Calculated properties

With r2SCAN, we obtain for cadmium silicon phosphide chalcopyrite a maximum squared thickness-shear coupling factor of 0.5 %, a maximum clamped-film piezoelectric constant e_31,f of 0.19 C/m² and a maximum piezoelectric energy-harvesting figure of merit (FOM) of 0.3 GPa. With r2SCAN+rVV10 and r2SCAN, we obtain for Ag3TaTe4 in P-43m, no. 215 a maximum squared thickness-shear coupling factor of 2.1 %, a maximum clamped-film piezoelectric constant e_31,f of 0.15 C/m² and a maximum piezoelectric energy-harvesting figure of merit (FOM) of 0.34 GPa. With r2SCAN+U and HSE06, we obtain for CaCrTi(PO4)3 in R3c, no. 161 a maximum squared thickness-shear coupling factor of 0.1 %, a maximum clamped-film piezoelectric constant e_31,f of 0.14 C/m² and a maximum piezoelectric energy-harvesting figure of merit (FOM) of 0.23 GPa. Calculations on Sr3LaMnCrO8 in Amm2 with r2SCAN+U and HSE06 yield a maximum squared thickness-shear coupling factor of 0.4 %, a maximum clamped-film piezoelectric constant e_31,f of 0.34 C/m² and a maximum piezoelectric energy-harvesting figure of merit (FOM) of 0.69 GPa.